Simulation summary

Ca3AgAl3Sn2 (P-62m) was studied in DFT-r2SCAN, where its width of the photon-energy range with hyperbolic dispersion equals 0.00 eV and its interband ε2 averaged over 800–2500 nm equals 30. A (001) slab of tetragonal GaZr (No. 141) (outermost layer Zr, subsurface Ga) was studied in DFT-r2SCAN, where its isotropic surface stress f (tensile positive) equals -0.2 N/m. Within DFT-r2SCAN, orthorhombic Au₂Pt₂Ba₅ (No. 64) is found to have a Fermi-level DOS including spin-orbit effects of 0.50 per eV per atom. YRh2Sn (Fm-3m) was studied in DFT-r2SCAN, where its orbital-resolved DOS at EF for Y 4d (eV⁻¹ per Y atom) equals 0.30, its orbital-resolved DOS at EF for Rh 4d (eV⁻¹ per Rh atom) equals 0.56, its orbital-resolved DOS at EF for Sn 5s (eV⁻¹ per Sn atom) equals 0.026 and its orbital-resolved DOS at EF for Sn 5p (eV⁻¹ per Sn atom) equals 0.37. orthorhombic In₃Ir₂Zr₂Y (No. 38) was studied in DFT-r2SCAN, where its plasma energy equals 3.50 eV, its rms electron group velocity at EF equals 4.09 ×10⁵ m/s, its bulk resistivity × electron mean free path equals 18.0 ×10⁻¹⁶ Ω m², its minimum plasma frequency equals 2.64 eV, its largest intraband plasma frequency equals 4.47 eV and its product of resistivity and electron mean free path along the most favourable axis equals 12.4 ×10⁻¹⁶ Ω m². monoclinic Sr₂Sb₂S₅ (No. 14) was studied in r2SCAN+rVV10, where its electron band mass equals 0.54 m_e. HfTi4In5 (P4/mmm) was studied in DFT-r2SCAN, where its Bader volume averaged over Hf sites equals 18.1 Å³, its Bader volume averaged over Ti sites equals 14.1 Å³ and its Bader volume averaged over In sites equals 24.5 Å³. RbIn2PuI6 (R3) was studied in DFT-HSE06, where its calculated minimum direct band gap equals 1.88 eV. Holes in trigonal Ge₃Te₂Se (No. 156) was studied in HSE06+SOC, where its peak τ-scaled power factor σS²/τ at 300 K equals 13 ×10¹⁰ W/(m K² s), its peak τ-scaled power factor σS²/τ at 600 K equals 40 ×10¹⁰ W/(m K² s) and its peak τ-scaled power factor σS²/τ at 900 K equals 73 ×10¹⁰ W/(m K² s). Within DFT-r2SCAN, orthorhombic In₄Au₃Ca₂Si₂ (No. 65) is found to have a width of the photon-energy range with hyperbolic dispersion of 0.00 eV and an interband ε2 averaged over 800–2500 nm of 29. Within r2SCAN+rVV10, triclinic C₁₄H₁₇N₃O₄S (No. 2) is found to have a calculated minimum direct band gap of 2.25 eV. Within DFT-HSE06, CaB2S4 (I4/m) is found to have a lattice parameter along the a axis of 7.170 Å, a unit cell dimension c of 5.148 Å, a crystallographic density Dx of 2.384 g cm⁻³ and an average nearest-neighbor distance ⟨dNN⟩ of 2.055 Å. tetragonal AlCo₂Ti₃ (No. 123) was studied in r2SCAN+SOC, where its m_orb(Co) for M ∥ c equals 0.041 μB and its local orbital moment on Co for spin quantisation along the a axis equals 0.042 μB. Ge(001) covered by epitaxial SrZrO₃, with 6 added O atoms was studied in r2SCAN+rVV10 (remark: an idealized interface; not checked against measurements), where its inverse interfacial capacitance density in the optical limit equals 5.5 m²/F and its frozen-ion interfacial contribution to the equivalent oxide thickness equals 1.9 Å. Within DFT-r2SCAN, hexagonal Ni₆VTi (No. 187) is found to have a magnetic moment of 0.1 μB per atom. trigonal Nb₃SBr₇ (No. 156) was studied in r2SCAN+rVV10 and r2SCAN (remark: signs depend on the cell's orientation), where its piezoelectric stress coefficient e15 equals 0.03 C/m2, its piezoelectric stress coefficient e22 equals 0.12 C/m2, its piezoelectric stress coefficient e31 equals -0.03 C/m2 and its piezoelectric stress coefficient e33 equals 0.22 C/m2.